Computed values

We ran r2SCAN meta-GGA on MnLiNaSe₃ in P2₁/m and found that its μ_0M_s is 0.28 T and its spin polarization of the density of states at the Fermi level is 100 %.
We ran r2SCAN+U+rVV10 on MnCuTlCl₅ in C2/c and found that its μ_0M_s is 0.23 T.
We ran r2SCAN+U on MnNiAg₂O₄ in P2/c and found that its μ_0M_s is 0.00 T and its magnetic energy difference ΔE = E_other − EFM (lowest-energy other order) is -13 meV per magnetic atom.
We ran r2SCAN meta-GGA on VScLa₂S₆ in P2₁/c and found that its μ_0M_s is 0.11 T.
We ran r2SCAN meta-GGA on AuRuLa₄ in C2/c and found that its μ_0M_s is 0.017 T and its spin polarization of the density of states at the Fermi level is 1 %.